Calculated properties

a learned potential gives amorphous silicon-arsenic-sulfur (20 at.% Si, 26 at.% As and 54 at.% S) a volumetric mass density of 2.348 g cm⁻³, a number density of atoms of 33.348 atoms/nm³ and an average coordination number Z of 2.670.
r2SCAN+U predicts that CsCuO [No. 62] has a ρ$_{calc}$ of 4.65 g cm⁻³ and a decomposition energy (negative if stable) of -60 meV atom⁻¹.
r2SCAN gives La$_{5}$N$_{6}$Ni$_{2}$Sr [No. 99] a ρ$_{calc}$ of 6.59 g cm⁻³, a decomposition energy (negative if stable) of 21 meV atom⁻¹, a cohesive energy of 5.47 eV atom⁻¹ and a DOS at the Fermi level of 0.37 per eV per atom.
r2SCAN+rVV10 gives vacancy-ordered double perovskite Cs2TeCl6 [Fm-3m] a ρ$_{calc}$ of 3.60 g cm⁻³, a decomposition energy (negative if stable) of -107 meV atom⁻¹ and a cohesive energy of 2.94 eV atom⁻¹. Measurements on it find a density of 3.51 g/cm³ (cubic).
r2SCAN predicts that Ni$_{2}$O$_{6}$Te [No. 149] has a ρ$_{calc}$ of 5.23 g cm⁻³, a decomposition energy (negative if stable) of 91 meV atom⁻¹ and a cohesive energy of 4.14 eV atom⁻¹.
PBEsol predicts that C$_{2}$NNbTi$_{2}$ [No. 38] has a ρ$_{calc}$ of 5.964 g cm⁻³, a mean NN distance of 2.192 Å, a cell length a of 2.741 Å, a lattice constant b of 8.933 Å, a c-axis length of 5.155 Å and an average distance from the Ti site to its 6 nearest neighbors of 2.198 Å.
r2SCAN+rVV10 predicts that CuMnVSe4 [I222] has a ρ$_{calc}$ of 4.72 g cm⁻³, a decomposition energy (negative if stable) of 102 meV atom⁻¹ and a cohesive energy of 3.97 eV atom⁻¹.
r2SCAN gives amorphous tungsten-lanthanum (76 at.% W and 24 at.% La) (remark: a learned potential made the glass; the alloy has partly unmixed) a density d of 13.2 g cm⁻³.
r2SCAN gives tetragonal barium molybdate a ρ$_{calc}$ of 4.91 g cm⁻³, a decomposition energy (negative if stable) of -116 meV atom⁻¹ and a cohesive energy of 5.93 eV atom⁻¹. Experimentally, BaMoO4 (I41/a) has a density of 5.01 g/cm³ (tetragonal, 298 K).
r2SCAN predicts that lutetium(III) oxide [No. 206] has a ρ$_{calc}$ of 9.51 g cm⁻³, a decomposition energy (negative if stable) of -601 meV atom⁻¹ and a cohesive energy of 7.30 eV atom⁻¹. When it is measured, the density is 9.41 g/cm³.
r2SCAN predicts that Ca$_{3}$P$_{14}$Si$_{8}$ [No. 14] has a ρ$_{calc}$ of 2.51 g cm⁻³, a decomposition energy (negative if stable) of -10 meV atom⁻¹ and a cohesive energy of 4.13 eV atom⁻¹.
r2SCAN predicts that BFeNb [No. 189] has a ρ$_{calc}$ of 7.94 g cm⁻³, a decomposition energy (negative if stable) of 62 meV atom⁻¹, a cohesive energy of 6.27 eV atom⁻¹ and a DOS at the Fermi level of 0.40 per eV per atom.
r2SCAN predicts that B$_{8}$F$_{32}$Ga$_{7}$Lu [No. 121] has a ρ$_{calc}$ of 2.68 g cm⁻³, a decomposition energy (negative if stable) of 132 meV atom⁻¹ and a cohesive energy of 4.73 eV atom⁻¹.
a learned potential predicts that amorphous Si16Ga13S71 has a volumetric mass density of 2.138 g cm⁻³, a number density of atoms of 35.451 atoms/nm³ and an average coordination number Z of 2.633.
r2SCAN+rVV10 gives BaSnS3 [Pnma] a ρ$_{calc}$ of 4.79 g cm⁻³, a decomposition energy (negative if stable) of -18 meV atom⁻¹ and a cohesive energy of 4.36 eV atom⁻¹. Experiment gives BaSnS3 (monoclinic) a density of 4.14 g/cm³ (experimental).
r2SCAN predicts that MoO$_{5}$Zn$_{2}$ [No. 11] has a ρ$_{calc}$ of 4.68 g cm⁻³, a decomposition energy (negative if stable) of 49 meV atom⁻¹ and a cohesive energy of 4.69 eV atom⁻¹.
r2SCAN+rVV10 predicts that AgAlHg$_{2}$S$_{4}$ [No. 121] has a ρ$_{calc}$ of 5.95 g cm⁻³, a decomposition energy (negative if stable) of 27 meV atom⁻¹ and a cohesive energy of 3.13 eV atom⁻¹.
r2SCAN predicts that copper(II) pyrovanadate [No. 43] has a ρ$_{calc}$ of 4.03 g cm⁻³, a decomposition energy (negative if stable) of 8 meV atom⁻¹ and a cohesive energy of 5.25 eV atom⁻¹. Experimentally, it has a density of 3.969 g/cm³ (α, single crystal, measured density).
r2SCAN+rVV10 predicts that amorphous Si75Zr25 oxynitride with 56% N (remark: a learned potential made the glass) has a density d of 3.53 g cm⁻³.
OFR2 gives MgNiGe [Pnma] a ρ$_{calc}$ of 5.85 g cm⁻³ and a DOS at the Fermi level of 0.40 per eV per atom.
HSE06 predicts that Ba$_{2}$Ca$_{4}$SeTe$_{5}$ [No. 12] has a ρ$_{calc}$ of 4.548 g cm⁻³, a mean NN distance of 3.177 Å, a cell length a of 8.028 Å, a lattice constant b of 13.89 Å, a c-axis length of 8.024 Å and a lattice parameter β (conventional cell) of 109.9 deg.
r2SCAN gives brannerite-type zinc metavanadate [No. 12] a ρ$_{calc}$ of 4.38 g cm⁻³, a decomposition energy (negative if stable) of 0 meV atom⁻¹ and a cohesive energy of 5.40 eV atom⁻¹. Experiment gives ZnV2O6 (C2) a density of 4350 kg/m³.
r2SCAN gives AlIn$_{5}$Nb [No. 189] a ρ$_{calc}$ of 6.98 g cm⁻³, a cohesive energy of 3.18 eV atom⁻¹ and a DOS at the Fermi level of 0.46 per eV per atom.
r2SCAN+rVV10 gives amorphous arsenic-tellurium-selenium (32 at.% As, 25 at.% Te and 43 at.% Se) (remark: a learned potential made the glass) a volumetric mass density of 4.835 g cm⁻³, an elastic modulus (E) of 16.536 GPa, an average atomic coordination of 2.353, an average bond length of 2.518 Å and a formation energy relative to the pure elements of 0.017 eV atom⁻¹.